Simulation summary

Within r2SCAN+rVV10, a-C₈₄H₁₆ (2.665 g/cm3) (remark: a learned potential made the glass; the glass is under strong stress) is found to have an isochoric specific heat capacity from harmonic phonons at 500 K of 1.33 kJ/(kg K) and an isochoric specific heat capacity from harmonic phonons at 600 K of 1.53 kJ/(kg K).

Ba3CaS4 (P4/mmm) was studied in r2SCAN+rVV10, where its m_e* equals 0.48 m₀.

Ba₂CuTi₂F₁₄ (#15) was studied in DFT-HSE06, where its calculated band gap equals 5.08 eV.

Within HSE12, Te_I (3-fold site) in ordered Cs₀.₄Li₀.₆I (#12) (20% Te) is found to have a calculated maximum bandgap in the neighbourhood of the Fermi energy of 2.545 eV, a calculated energy of the lowest unoccupied state relative to the highest occupied state of 1.797 eV, a net magnetic moment of the simulation cell (spin only) of 1 μB and a max. atomic spin moment m_s of 0.576 μB.

Within DFT-r2SCAN, LiRuO2 (Pnnm) is found to have a main component V_zz of the EFG tensor at Li of -0.07 ×10²¹ V/m², a (V_xx − V_yy)/V_zz at the Li site of 0.25, an absolute value of eQV_zz/h at the lithium nucleus of 0.069 MHz, a highest NQR transition frequency for Li of 0.035 MHz, a main component V_zz of the EFG tensor at Ru of -10.4 ×10²¹ V/m² and a (V_xx − V_yy)/V_zz at the Ru site of 0.52.

Within DFT-r2SCAN, Hf₄ZnP (#97) is found to have an imaginary part of the interband dielectric function at 3 eV of 14 and an imaginary part of the interband dielectric function at 5 eV of 9.2.

LaScCu₂Sn₂ (#164) was studied in DFT-r2SCAN, where its number of 5d electrons per lanthanum atom in filled states equals 2.2, its La 5d-band center vs. E_F (occupied states) equals -2.02 eV, its number of 4f electrons per lanthanum atom in filled states equals 0.1, its La 4f-band center vs. E_F (occupied states) equals -1.46 eV, its number of 3d electrons per scandium atom in filled states equals 1.9 and its Sc 3d-band center vs. E_F (occupied states) equals -2.14 eV.

Within r2SCAN+rVV10 shifted to the HSE06 gap, C₇H₇CoNO₆ (#15) is found to have a n(0) of 1.72, an electronic part of the relative permittivity (ε_el) of 2.97, a refractive index at 589 nm of 1.76, a birefringence Δn at long wavelengths of 0.328, a birefringence at 589 nm of 0.365 and a V_d of 26.

Within DFT-HSE06, C on Ga's site next to interstitial H in wurtzite GaN (P63mc) is found to have a metastable (+/2+) double donor level above the valence band of 2.25 eV, a metastable (+/2+) double donor level below the conduction band of 0.94 eV, a metastable (0/+) donor level above the valence band of 2.16 eV and a metastable (0/+) donor level below the conduction band of 1.03 eV.

Within r2SCAN with spin–orbit coupling, p-type carriers in orthorhombic sodium tantalum oxide (#62) is found to have a thermoelectric power at 600 K and a carrier density of 1e+18 cm⁻³ of 884 μV/K, a thermoelectric power at 600 K and a carrier density of 1e+19 cm⁻³ of 686 μV/K, a thermoelectric power at 600 K and a carrier density of 1e+20 cm⁻³ of 487 μV/K and a thermoelectric power at 600 K and a carrier density of 1e+21 cm⁻³ of 289 μV/K.

zinc metavanadate (ZnV₂O₆) (#5) (-3% uniaxial strain along [100], other dimensions held) was studied in DFT-PBEsol, where its ΔE vs. the undeformed cell equals 2.583 meV atom⁻¹ and its applied uniaxial stress (σ > 0 for tension) equals -1.823 GPa.

Oᵢ in Hf₃SnO₈ (#3) (in the growth that favours it most) was studied in r2SCAN with HSE06 band edges, where its formation energy for E_F in the middle of the band gap equals 2.58 eV.

KCdSb (#129) (at 300 K) was studied in r2SCAN+rVV10, where its a-axis κ_ph within one 100 nm crystallite equals 1.6 W/m·K, its single-grain lattice thermal conductivity κ_l (b axis, 100 nm grain) equals 1.6 W/m·K and its lattice thermal conductivity κ_L of an individual 100 nm crystallite along the c axis equals 0.66 W/m·K.

A (11-2) slab of C₆O₃N₆ (#4) was studied in r2SCAN+D4, where its surface energy γ equals 0.14 J m-2.

Within r2SCAN+rVV10, InSb2S4Cl (C2/m) is found to have an elastic constant C11 of 49.5 GPa, an elastic constant C12 of 29.5 GPa, an elastic constant C13 of 23.4 GPa, an elastic constant C22 of 97.6 GPa, an elastic constant C23 of 21.0 GPa and an elastic constant C33 of 45.8 GPa.

HfCrAl (#74) was studied in DFT-r2SCAN, where its Cr spin moment magnitude (with SOC) equals 2.80 μB.